orthorhombic CuHg2AlTe4 in Pmn21; r2SCAN with spin–orbit coupling (remark: The undoped crystal's own electrons and holes change the coefficient by 10 μV/K or more up to 10¹⁸ per cm³ at 600 K and up to 10¹⁹ at 900 K, and the second set's often at heavier doping and lower temperature too. Those values, of which some even have their sign reversed, hang on the gap, and on giving electrons and holes the same relaxation time. r2SCAN usually makes a gap too narrow. HSE06 gives these bands a gap of 0.80 eV); intrinsic σ/τ at 600 K 0.075 ×10¹⁸ per Ω m s; intrinsic σ/τ at 900 K 0.41 ×10¹⁸ per Ω m s
Ga4GeSb2Se in I-42m; HSE06 with spin–orbit coupling; a-axis electrical conductivity per relaxation time σ/τ of the undoped material at 300 K 1.1e-05 ×10¹⁸ per Ω m s; a-axis electrical conductivity per relaxation time σ/τ of the undoped material at 600 K 0.011 ×10¹⁸ per Ω m s; a-axis electrical conductivity per relaxation time σ/τ of the undoped material at 900 K 0.16 ×10¹⁸ per Ω m s; relaxation-time-normalized electrical conductivity of the undoped crystal parallel to the c axis at 300 K 1e-05 ×10¹⁸ per Ω m s; relaxation-time-normalized electrical conductivity of the undoped crystal parallel to the c axis at 600 K 0.011 ×10¹⁸ per Ω m s; relaxation-time-normalized electrical conductivity of the undoped crystal parallel to the c axis at 900 K 0.15 ×10¹⁸ per Ω m s
tetragonal silver tetrafluoroaurate in I4/mcm; r2SCAN with spin–orbit coupling (remark: The undoped crystal's own electrons and holes change the coefficient by 10 μV/K or more up to 10¹⁹ per cm³ at 900 K, and the second set's often at heavier doping and lower temperature too. Those values hang on the gap, and on giving electrons and holes the same relaxation time. r2SCAN usually makes a gap too narrow. HSE06 gives these bands a gap of 2.66 eV; The holes are so heavy that they may hop rather than move in bands, which the calculation assumes); a-axis electrical conductivity per relaxation time σ/τ of the undoped material at 600 K 4.5e-05 ×10¹⁸ per Ω m s; a-axis electrical conductivity per relaxation time σ/τ of the undoped material at 900 K 0.0042 ×10¹⁸ per Ω m s; relaxation-time-normalized electrical conductivity of the undoped crystal parallel to the c axis at 600 K 0.00011 ×10¹⁸ per Ω m s; relaxation-time-normalized electrical conductivity of the undoped crystal parallel to the c axis at 900 K 0.0099 ×10¹⁸ per Ω m s
rhombohedral AgRhSe2 in R-3m; r2SCAN with spin–orbit coupling (remark: The undoped crystal's own electrons and holes change the coefficient by 10 μV/K or more up to 10¹⁸ per cm³ at 300 K, up to 10²⁰ at 600 K and up to 10²⁰ at 900 K, and the second set's often at heavier doping and lower temperature too. Those values, of which some even have their sign reversed, hang on the gap, and on giving electrons and holes the same relaxation time. r2SCAN usually makes a gap too narrow. HSE06 gives these bands a gap of 0.70 eV); intrinsic σ/τ at 300 K 0.012 ×10¹⁸ per Ω m s; intrinsic σ/τ at 600 K 0.69 ×10¹⁸ per Ω m s; intrinsic σ/τ at 900 K 3.3 ×10¹⁸ per Ω m s
tetragonal MgHgZn2Se4 in I-42m; r2SCAN with spin–orbit coupling; a-axis electrical conductivity per relaxation time σ/τ of the undoped material at 900 K 0.0010 ×10¹⁸ per Ω m s; relaxation-time-normalized electrical conductivity of the undoped crystal parallel to the c axis at 900 K 0.00093 ×10¹⁸ per Ω m s
tetragonal SrCaSb in I4/mmm; r2SCAN with spin–orbit coupling (remark: The undoped crystal's own electrons and holes change the coefficient by 10 μV/K or more up to 10¹⁸ per cm³ at 300 K, up to 10²⁰ at 600 K and up to 10²¹ at 900 K, and the second set's often at heavier doping and lower temperature too. Those values, of which some even have their sign reversed, hang on the gap, and on giving electrons and holes the same relaxation time. r2SCAN usually makes a gap too narrow); intrinsic σ/τ at 300 K 0.013 ×10¹⁸ per Ω m s; intrinsic σ/τ at 600 K 0.72 ×10¹⁸ per Ω m s; intrinsic σ/τ at 900 K 3.2 ×10¹⁸ per Ω m s
monoclinic Ti2TeSe6 in C2/m; HSE06 with spin–orbit coupling; relaxation-time-normalized conductivity at 300 K (undoped, third-highest principal value) 0.00037 ×10¹⁸ per Ω m s; relaxation-time-normalized conductivity at 600 K (undoped, third-highest principal value) 0.045 ×10¹⁸ per Ω m s; relaxation-time-normalized conductivity at 900 K (undoped, third-highest principal value) 0.28 ×10¹⁸ per Ω m s
BaAs2 in Pc; r2SCAN with spin–orbit coupling (remark: The undoped crystal's own electrons and holes change the coefficient by 10 μV/K or more up to 10¹⁹ per cm³ at 600 K and up to 10²⁰ at 900 K, and the second set's often at heavier doping and lower temperature too. Those values, of which some even have their sign reversed, hang on the gap, and on giving electrons and holes the same relaxation time. r2SCAN usually makes a gap too narrow. HSE06 gives these bands a gap of 0.82 eV); intrinsic σ/τ at 300 K 0.00010 ×10¹⁸ per Ω m s; intrinsic σ/τ at 600 K 0.045 ×10¹⁸ per Ω m s; intrinsic σ/τ at 900 K 0.41 ×10¹⁸ per Ω m s
trigonal YbCd2Sb2 in P-3m1; r2SCAN with spin–orbit coupling (remark: The undoped crystal's own electrons and holes change the coefficient by 10 μV/K or more up to 10²¹ per cm³ at 300 K, up to 10²¹ at 600 K and up to 10²¹ at 900 K, and the second set's often at heavier doping and lower temperature too. Those values, of which some even have their sign reversed, hang on the overlap, and on giving electrons and holes the same relaxation time. r2SCAN can close a real gap); a-axis electrical conductivity per relaxation time σ/τ of the undoped material at 300 K 65 ×10¹⁸ per Ω m s; a-axis electrical conductivity per relaxation time σ/τ of the undoped material at 600 K 110 ×10¹⁸ per Ω m s; a-axis electrical conductivity per relaxation time σ/τ of the undoped material at 900 K 150 ×10¹⁸ per Ω m s; relaxation-time-normalized electrical conductivity of the undoped crystal parallel to the c axis at 300 K 18 ×10¹⁸ per Ω m s; relaxation-time-normalized electrical conductivity of the undoped crystal parallel to the c axis at 600 K 25 ×10¹⁸ per Ω m s; relaxation-time-normalized electrical conductivity of the undoped crystal parallel to the c axis at 900 K 34 ×10¹⁸ per Ω m s
orthorhombic CuBSeS in I212121; r2SCAN with spin–orbit coupling; a-axis electrical conductivity per relaxation time σ/τ of the undoped material at 900 K 0.00012 ×10¹⁸ per Ω m s; σ_bb/τ at zero doping and T = 900 K 0.00015 ×10¹⁸ per Ω m s; relaxation-time-normalized electrical conductivity of the undoped crystal parallel to the c axis at 900 K 0.00013 ×10¹⁸ per Ω m s
hexagonal CaCuP in P63/mmc; HSE06 with spin–orbit coupling; intrinsic σ/τ at 300 K 0.0015 ×10¹⁸ per Ω m s; intrinsic σ/τ at 600 K 0.22 ×10¹⁸ per Ω m s; intrinsic σ/τ at 900 K 1.5 ×10¹⁸ per Ω m s
orthorhombic W2NiB2 in Immm; HSE06 with spin–orbit coupling; a-axis electrical conductivity per relaxation time σ/τ of the undoped material at 300 K 48 ×10¹⁸ per Ω m s; a-axis electrical conductivity per relaxation time σ/τ of the undoped material at 600 K 63 ×10¹⁸ per Ω m s; a-axis electrical conductivity per relaxation time σ/τ of the undoped material at 900 K 80 ×10¹⁸ per Ω m s; σ_bb/τ at zero doping and T = 300 K 41 ×10¹⁸ per Ω m s; σ_bb/τ at zero doping and T = 600 K 57 ×10¹⁸ per Ω m s; σ_bb/τ at zero doping and T = 900 K 77 ×10¹⁸ per Ω m s